According to PBEsol, Mg2AgAuSe4 (Cmmm) has a volume per atom of 23 Å^3/atom. At the r2SCAN level, Y2Mg3Ag9 (C222) shows an yttrium 4d occupation number per atom of 2.2, an E_F-referenced center of mass of the occupied Y 4d partial DOS of -2.17 eV, a silver 4d occupation number per atom of 9.8 and an E_F-referenced center of mass of the occupied Ag 4d partial DOS of -5.15 eV. At the r2SCAN+rVV10 level, Sr₃AlO₄F (P4/nmm) shows a volume per atom of 14 Å^3/atom. According to r2SCAN+rVV10, Hf₂Si₃Bi₂ (Pmmn) (spin-restricted) has a crystal density of 9.40 g/cm3, a cohesion energy of 5.03 eV atom⁻¹ and a N(E_F) of 0.384 per eV per atom. According to r2SCAN+rVV10, AgIrTe2 (R-3m) has an E_hull of 154 meV per atom, a cohesion energy of 4.05 eV atom⁻¹, a crystal density of 8.46 g/cm3 and a formation energy with SOC of -0.084 eV atom⁻¹. According to r2SCAN+U, MgMnVF₆ (P4₂nm) has a manganese 3d occupation number per atom of 5.1, a centroid of the occupied Mn 3d PDOS (E_VBM = 0) of -3.71 eV, a vanadium 3d occupation number per atom of 3.4, a centroid of the occupied V 3d PDOS (E_VBM = 0) of -0.75 eV, a fluorine 2p occupation number per atom of 5.8 and a centroid of the occupied F 2p PDOS (E_VBM = 0) of -6.50 eV. According to PBEsol, with HSE06's band energies, WMoTe2Se2 (P-6m2) (carriers: holes) has a μ_p along the axis of maximum hole mobility, from full matrix elements of 42 cm2/V·s, an in-plane hole mobility (basal plane) of 42 cm2/V·s, a μ_h along c (tetragonal, trigonal or hexagonal) of 7 cm2/V·s, a hole weighted mobility μ_w (mobility × DOS mass^(3/2)) of 170 cm2/V·s, a momentum scattering time of holes of 18 fs and a p-type Seebeck coefficient magnitude predicted by that model for 10¹⁸ carriers/cm³ of 610 uV/K. According to r2SCAN, PrScTeO₆ (P3̄1c) has a d_NN(Te–O) of 1.93 Å, a d_NN(Sc–O) of 2.11 Å and a d_NN(Pr–O) of 2.44 Å. According to MACE-MPA-0 (machine-learned potential), Sr₂AuBiO₆ (C2/m) has a volume per atom of 16 Å^3/atom. At the r2SCAN+D3(BJ) level, C₆H₁₃ClN₂ (Cmc2₁) (pressurized to 3 GPa) (remark: without LO-TO splitting) shows a highest-frequency Γ mode without LO–TO splitting of 3211 cm^-1. According to PBEsol, TaN (Pm3̄m) has a minimum optical phonon frequency ω_min at the Γ point (imaginary modes negative) of 131.8 cm^-1. At the AMSET without the carriers' screening of phonons (r2SCAN's bands fitted to HSE06's, with spin-orbit coupling) level, BaBi2O4 (C2/m) shows a p-type carrier mobility at 600 K computed with AMSET of 1 cm2/V·s, an AMSET-calculated p-type power factor maximized over carrier concentration at 600 K of 3.2 μW/(cm K²), an AMSET-predicted Seebeck coefficient α at n_h = 10¹⁹ cm⁻³ and T = 600 K of 552 uV/K, a peak p-type ZT at 600 K with an assumed lattice thermal conductivity of 0.18, a hole mobility μ_h at 600 K along the second-highest-mobility axis (AMSET) of 0.0 cm2/V·s and a polar optical phonon scattering rate of holes in the pure crystal at 600 K of 769.9 per ps.